Computed values

Zr2SiAsPo2 (P-4m2) by rev-vdW-DF2 => conventional cell volume 148.0 Å³, number of formula units Z 1
RbLiHfTe3 (P21/m) by r2SCAN+rVV10 => cell volume V 383.6 Å³, number of formula units Z 2